DFT results

Within r2SCAN+rVV10, CuGe2Sb2 in I41/amd is found to have a unit cell volume of 509.8 Å³ and a number of atoms in the cell of 20.
Al1 As1 Pb1 Se1 in P4/mmm was studied in r2SCAN meta-GGA, where its unit cell volume equals 95.58 Å³ and its number of formula units Z equals 1.
Al1 Au1 Ta2 in I4/mmm was studied in PET-MAD-S 1.6 (machine-learned potential), where its unit cell volume (8 atoms) equals 133.0 Å³ and its volume per atom equals 16.62 Å³.
Ag2 Gd1 in I4/mmm was studied in vdW-DF3-opt2, where its unit cell volume equals 129.4 Å³ and its number of atoms in the cell equals 6.
Within MEAM (force field), cobalt (Co) in Fm-3m is found to have a unit cell volume of 44.28 Å³, a number of atoms in the cell of 4 and a volume per atom of 11.07 Å³.
Within r2SCAN meta-GGA, Y4GaAl in C2/c is found to have a unit cell volume of 672.7 Å³ and a number of atoms in the cell of 24.
Ag5 Au3 Si2 in P21/m was studied in r2SCAN meta-GGA, where its unit cell volume equals 1437 Å³ and its number of formula units Z equals 8.
Ag1 La1 Sn1 Sr1 in F-43m was studied in DFT (PBEsol), where its unit cell volume (Z = 4) equals 464.4 Å³.
Within HSE06 hybrid DFT, Hf1 Nd1 O6 Sb1 in P312 is found to have a unit cell volume (9 atoms) of 126.1 Å³ and a volume per atom of 14.01 Å³.
Within r2SCAN+U+rVV10, Ag1 Cl6 Cs1 Mn1 in P312 is found to have a unit cell volume of 281.6 Å³ and a number of atoms in the cell of 9.
Within DFT (PBEsol), yttrium dicarbide (YC2) in Cmmm (remark: doubtful: the cells may differ in a second way, such as a distortion that only some of them made, so their differences needn't come from the stated change) is found to have a unit cell volume of 64.16 Å³ and a number of atoms in the cell of 6.
Within HSE06 hybrid DFT, Cl1 F6 H2 K1 in C2/m is found to have a unit cell volume (Z = 2) of 363.2 Å³.